First-principles data

Q: What does DFT-PBEsol give for cubic CrCd₃Te₄ (space group #215)?
A: The volume of the conventional unit cell (8 atoms) is 261.6 Å³.

Q: What does SevenNet-l3i5 (machine-learned potential) give for rock-salt ScN (space group #225)?
A: The volume of the conventional unit cell is 91.78 Å³, the number of atoms in the cell is 8 and the volume per atom is 11.47 Å³.

Q: What does r2SCAN+rVV10 give for cubic In₄Sb₃Te (space group #215)?
A: The volume of the conventional unit cell (8 atoms) is 291.4 Å³ and the volume per atom is 36.43 Å³.

Q: What does vdW-DF-C09 give for AgPt3 (space group Pmmm)?
A: The volume of the conventional unit cell is 61.91 Å³, the number of atoms in the cell is 4 and the volume per atom is 15.48 Å³.

Q: What does N12 give for tetragonal TaMo₃Ru₁₀Co₂ (space group #139)?
A: The volume of the conventional unit cell (32 atoms) is 435.2 Å³ and the volume per atom is 13.60 Å³.

Task: estimate the DFT-r2SCAN result for Ta2RhIrGe2 (space group Pm).
Answer: volume of the conventional unit cell (Z = 4) 423.4 Å³

Q: What does MS-B86bl give for trigonal Ag₂BiGaO₄ (space group #164)?
A: The volume of the conventional unit cell is 120.9 Å³, the number of formula units Z is 1 and the volume per atom is 15.12 Å³.

Q: What does DFT-PBEsol give for SbAlP2 (space group P-4m2)?
A: The volume of the conventional unit cell is 97.77 Å³ and the number of atoms in the cell is 4.

Q: What does DFT-r2SCAN give for orthorhombic Mn₃CdO₄ (space group #47) (remark: not the ground state)?
A: The volume of the conventional unit cell is 92.62 Å³ and the number of atoms in the cell is 8.

Q: What does rev-vdW-DF2 give for 1T-CoTe₂?
A: The volume of the conventional unit cell (Z = 1) is 67.23 Å³.

Task: estimate the DFT-r2SCAN result for magnesite (MgCO₃) (space group #167).
Answer: volume of the conventional unit cell (hexagonal axes) 278.4 Å³ and number of formula units Z 6

Task: estimate the r2SCAN+rVV10 result for rhombohedral SnGe₁₇As₂ (space group #160).
Answer: volume of the conventional unit cell (hexagonal axes) 1393 Å³ and number of formula units Z 3

Q: What does DFT-r2SCAN give for cubic Sr₂YRhO₆ (space group #225)?
A: The volume of the conventional unit cell (Z = 4) is 552.4 Å³ and the volume per atom is 13.81 Å³.

Q: What does r2SCAN+D3(BJ) give for tetragonal Ca₂LuTaO₆ (space group #123)?
A: The volume of the conventional unit cell is 136.4 Å³ and the number of formula units Z is 1.

Task: estimate the r2SCAN+U result for triclinic Cs₃Fe₂W₉O₃₀ (space group #1).
Answer: volume of the conventional unit cell 674.1 Å³, number of formula units Z 1 and volume per atom 15.32 Å³

Q: What does SCAN+rVV10 give for Hg2I4BrCl (space group P1)?
A: The volume of the conventional unit cell is 296.4 Å³, the number of atoms in the cell is 8 and the volume per atom is 37.05 Å³.

Q: What does DFT-PBEsol give for Mg3ZnO2S2 (space group C2)?
A: The volume of the conventional unit cell is 256.0 Å³ and the number of atoms in the cell is 16.

Task: estimate the r2SCAN+rVV10 result for stannite Cu₂HgSiTe₄.
Answer: volume of the conventional unit cell (16 atoms) 440.6 Å³

Task: estimate the r2SCAN+rVV10 result for EuZnSn3 (space group I4mm).
Answer: volume of the conventional unit cell 266.5 Å³ and number of formula units Z 2

Q: What does DFT-PBE give for Pr2Mn2OsB5 (space group C2)?
A: The volume of the conventional unit cell (Z = 2) is 269.2 Å³.

Q: What does DFT-PBEsol give for trigonal InGa₂Al₃As₆ (space group #156)?
A: The volume of the conventional unit cell (12 atoms) is 284.2 Å³ and the volume per atom is 23.68 Å³.

Q: What does PET-OMat-S (machine-learned potential) give for CaAs2O6 (space group P-31m)?
A: The volume of the conventional unit cell (Z = 1) is 107.9 Å³.

Q: What does DFT-PBEsol give for La2ZnHfO6 (space group Fm-3m)?
A: The volume of the conventional unit cell is 517.7 Å³ and the number of formula units Z is 4.

Q: What does PET-OMat-S (machine-learned potential) give for monoclinic In₂GaAsP₂ (space group #9)?
A: The volume of the conventional unit cell is 609.3 Å³ and the number of atoms in the cell is 24.